{"formula": "hcp Ni", "sg": "P63/mmc", "xc": "EAM (force field)", "cell volume V (2 atoms) [Å³]": 21.98}